Computed values

When rhombohedral MnPtTe in R3m, No. 160 (-1.5% uniaxial strain along [1-100]) is calculated with DFT-r2SCAN, the atomic volume is 20.9 Å³/atom.
We ran DFT-r2SCAN on orthorhombic Y2Ga3Al2 in Cmcm, No. 63 and found that its per-atom electron population of the occupied Al(3p) states is 2.0 and its occupied Al 3p band center relative to the Fermi level is -3.97 eV.
When monoclinic Fe3ReO8 in C2, No. 5 is calculated with DFT-r2SCAN, the largest atom-resolved magnetic moment is 3.68 μB, the volume magnetization μ_0M is 0.00 T and the ferromagnetic stabilization energy relative to the lowest competing magnetic order is -158 meV per magnetic atom.
When a (001)-oriented monoclinic La3Ga2Ge4 surface in C2/m, No. 12 (8.5 Å film) is calculated with DFT-PBEsol, the surface energy σ is 0.73 J/m².
We ran DFT-r2SCAN on monoclinic Na2H2ClF3 in Pm, No. 6 (+4.5% biaxial strain in the (001) plane) and found that its lowest optical-branch frequency at the BZ center (negative for an imaginary mode) is 62.12 cm⁻¹.
We ran r2SCAN+rVV10 on orthorhombic La2Th3 in Immm, No. 71 and found that its bulk modulus K is 38 GPa.
When cubic MgPdCuAl in F-43m, No. 216 is calculated with DFT-r2SCAN, the volume-normalized absorption cross section of a small nanosphere in water (400–700 nm) is 26 μm²/μm³ and the volume-normalized absorption cross section of a small nanosphere in water (700–1350 nm) is 1.3 μm²/μm³.
When n-type carriers in cubic praseodymium bismuthide (PrBi) in Fm-3m, No. 225 is calculated with r2SCAN + SOC (remark: The undoped crystal's own electrons and holes change the coefficient by 10 μV/K or more up to 10²¹ per cm³ at 300 K, up to 10²¹ at 600 K and up to 10²¹ at 900 K, and the second set's often at heavier doping and lower temperature too. Those values hang on the overlap, and on giving electrons and holes the same relaxation time. r2SCAN can close a real gap. In the DFT code and without spin-orbit coupling, HSE06 gives these bands no gap), the Seebeck coefficient α for a doping density of 1e+18/cm³ at 300 K is -13 uV/K, the Seebeck coefficient α for a doping density of 1e+19/cm³ at 300 K is -13 uV/K, the Seebeck coefficient α for a doping density of 1e+20/cm³ at 300 K is -13 uV/K and the Seebeck coefficient α for a doping density of 1e+21/cm³ at 300 K is -13 uV/K.
We ran DFT-r2SCAN on rhombohedral LaScPt2 in R-3m, No. 166 and found that its atomic volume is 22.4 Å³/atom.
We ran DFT-r2SCAN on rhombohedral Sc4Zn2InGa in R-3m, No. 166 and found that its closest Sc–Ga contact distance is 2.82 Å, its closest Sc–Zn contact distance is 2.88 Å and its closest Sc–In contact distance is 2.97 Å.
We ran r2SCAN+U+rVV10 on monoclinic Rb2CoCl5 in P2/m, No. 10 and found that its average Bader volume of Rb is 27.3 Å3, its average Bader volume of Co is 9.3 Å3 and its average Bader volume of Cl is 29.5 Å3.
When HfRhPdCu in Pmmm is calculated with DFT-r2SCAN, the bulk modulus K is 196 GPa.
We ran DFT-r2SCAN on Pa2ClF8 in C2/m and found that its absolute value of the spin moment μ_S at the Pa site (SOC included) is 0.32 μB and its net spin magnetic moment including spin–orbit interaction is 0.85 μB per formula unit.
We ran DFT-r2SCAN on YPt7Sb2P2 in I4/mmm and found that its interband part of Im ε(ω) at a photon energy of 0.5 eV is 60, its interband part of Im ε(ω) at a photon energy of 0.75 eV is 39, its interband part of Im ε(ω) at a photon energy of 1 eV is 39, its interband part of Im ε(ω) at a photon energy of 1.25 eV is 38, its interband part of Im ε(ω) at a photon energy of 1.5 eV is 29 and its interband part of Im ε(ω) at a photon energy of 2 eV is 26.
We ran r2SCAN, for the best-conducting or the mean polarisation on rhombohedral Sc3Ti4N7 in R3, No. 146 (remark: above a zero of ε1 at 2.16 eV that is too damped to count) and found that its E_pl of the lowest plasmon mode (best-conducting or average polarization) is 13.22 eV.
We ran DFT-r2SCAN on rhombohedral Ba2AuCu in R3m, No. 160 (-2.4% uniaxial strain along [1-100]) and found that its electronic DOS in a window of about ±0.2 eV centered on the Fermi energy is 0.659 states/eV per atom, its mean magnitude of the group velocity on the Fermi surface is 3.532 10⁵ m/s, its E(ε) − E(0) is 2.606 meV per atom and its longitudinal stress in uniaxial tension (+) or compression (−) is -0.854 GPa.
We ran DFT-PBEsol on rhombohedral zinc hexafluorostannate (ZnSnF6) in R-3, No. 148 and found that its lowest optical-branch frequency at the BZ center (negative for an imaginary mode) is 104.7 cm⁻¹.
When Cl_O in orthorhombic BiScO4 in Cmmm, No. 65 (site 4g at 0.31 0 0, in equilibrium with the phases into which the crystal would decompose) is calculated with r2SCAN with HSE06 band edges (remark: further charges may be stable), the energy of defect formation with the Fermi level at the gap centre is 2.44 eV.
When rhombohedral MgPb3SnS5 in R3m, No. 160 is calculated with r2SCAN+SOC, the atomic volume is 24.3 Å³/atom.
When amorphous SiMgOxNy (Si:Mg = 57:43, O:N = 44:56) is calculated with r2SCAN with HSE06's shift (remark: a learned potential made the glass), the calculated Tauc gap is 4.464 eV and the n at 633 nm is 1.830.
When monoclinic C6H15NO8 in P2_1, No. 4 is calculated with DFT-r2SCAN, the refractive index for light polarized along the a axis is 1.500, the refractive index n for polarisation along θ = 1° from z, φ = 180° from x is 1.566 and the refractive index for light polarized along the b axis is 1.581.
When tetragonal LiBe2BO4 in I-42m, No. 121 is calculated with DFT-HSE06, the calculated lowest direct bandgap is 8.71 eV.
When monoclinic SnTe2S6 in C2/m, No. 12 is calculated with HSE06 + SOC, the S_undoped(600 K) is -480 uV/K and the S_undoped(900 K) is -285 uV/K.
We ran DFT-HSE06 on Sr2Pb in Pnma and found that its calculated lowest direct bandgap is 0.26 eV, its calculated SOC-corrected band gap is 0.10 eV and its calculated smallest same-k valence-to-conduction gap with SOC is 0.10 eV.
We ran DFT-PBEsol on orthorhombic W2TaAl3 in Cmmm, No. 65 and found that its elastic Debye temperature θ_D is 373.6 K.
When triclinic C14H10N6 in P-1, No. 2 is calculated with r2SCAN+rVV10, the per-atom electron population of the occupied C(2p) states is 2.8, the centroid of the occupied C 2p PDOS (E_VBM = 0) is -4.79 eV, the per-atom electron population of the occupied H(1s) states is 0.7, the centroid of the occupied H 1s PDOS (E_VBM = 0) is -5.61 eV, the per-atom electron population of the occupied N(2p) states is 3.3 and the centroid of the occupied N 2p PDOS (E_VBM = 0) is -3.90 eV.
When Y4ZnInAl2 in R-3m is calculated with DFT-r2SCAN, the PDOS(E_F) of yttrium 4d orbitals per eV per atom of Y is 0.58, the PDOS(E_F) of zinc 3d orbitals per eV per atom of Zn is 0.008, the PDOS(E_F) of indium 5s orbitals per eV per atom of In is 0.029, the PDOS(E_F) of indium 5p orbitals per eV per atom of In is 0.23 and the PDOS(E_F) of aluminum 3p orbitals per eV per atom of Al is 0.11.
When HfNiPd in I4mm is calculated with DFT-r2SCAN (remark: metallic, and in good metals electrons carry most of the heat), the Pugh's ratio B/G is 4.66, the P-wave velocity V_P is 4.21 km/s, the transverse sound velocity is 1.72 km/s, the average sound velocity is 1.95 km/s, the Debye temp. is 233 K and the lower limit of lattice thermal conductivity is 0.69 W/mK.
We ran r2SCAN+U on Mg2Mn2Ta2O9 in P-3c1 (at 300 K) and found that its phonon thermal conductivity in the a direction inside one 100 nm grain is 3.7 W/mK, its lattice thermal conductivity along the b axis within a single 100 nm grain is 3.7 W/mK and its grain-interior phonon thermal conductivity parallel to c at 100 nm grain size is 3.1 W/mK.
We ran DFT-HSE06 on HfTiMo6 in Cmmm and found that its calculated VBM–CBM gap is 0.00 eV.
When NbCo4Pt in F-43m is calculated with DFT-PBEsol, the bulk modulus K is 231 GPa.
When Dy3S4 in I-43d is calculated with DFT-r2SCAN, the atomic volume is 20.3 Å³/atom.